| formula | symmetry | theory | result |
|---|---|---|---|
| HInO2 | #31 | r2SCAN+rVV10 | electron band mass 0.26 m₀ |
| kyawthuite (BiSbO4) | C2/c | DFT-r2SCAN | hole effective mass in the heaviest direction 9.99 m₀; energy separation between the highest and second-highest valence bands at the VBM k-point 0.26 eV; minimum CB to CB+1 separation ΔE_min around the CBM 0.74 eV; smallest energy separation to the next band among states near the valence band maximum 0.10 eV |